Calculated properties

TlAgW2O8 (P2/c) by hybrid DFT (HSE06) -> volume of the unit cell (Z = 2) 315.8 Å³, volume per atom 13.16 Å³
K2RuTaO6 (P4/mmm) by hybrid DFT (HSE06) -> volume of the unit cell (Z = 1) 121.3 Å³
CuMgSb (I4̄c2) by DFT (r2SCAN) -> volume of the unit cell (Z = 16) 943.2 Å³
VTcOF₅·4H₂O (P2₁) by r²SCAN+U+rVV10 -> volume of the unit cell 350.0 Å³, number of atoms in the cell 40